Simulation summary

Sc3BSn (Pm-3m) was studied in DFT (PBEsol), where its cell volume V (5 atoms) equals 97.66 Å³. Ba2Mg3Si (R-3m) was studied in SevenNet-0 (machine-learned potential), where its cell volume V (hexagonal axes) equals 531.6 Å³ and its number of formula units Z equals 3. Within r2SCAN meta-GGA, Hf6Be22B (Fm-3m) is found to have a cell volume V (116 atoms) of 1293 Å³. Within r2SCAN meta-GGA, rhombohedral perovskite LaAlO3 is found to have a cell volume V (hexagonal axes) of 327.2 Å³ and a number of formula units Z of 6.